DFT results

1. Rb3TlPu2O9 in P-3m1: r²SCAN unit cell volume 258.6 Å³, number of formula units Z 1